alpha-ZnP2 (space group P43212), C on P's site, site 8b at 0.01 0.02 0.37, in the growth that favours it most
functional: r2SCAN with HSE06 band edges
midgap formation energy: 1.99 eV